Calculated properties

Calculations on cubic LiHfPdIn (F-43m) with DFT-r2SCAN yield a calculated E_g^dir of 1.412 eV.
Calculations on monoclinic C2H8N2 (P21/c) with DD-RSH-CAM yield a calculated E_g^dir of 8.241 eV.
Calculations on orthorhombic Al2BAs3 (Imm2) (+2.25% shear deformation between [001] and [100]) with DFT-PBEsol yield a calculated E_g^dir of 0.905 eV.
Calculations on tetragonal GeI4 (I-42m) (pressure: 6 GPa) with M11 yield a calculated E_g^dir of 6.287 eV.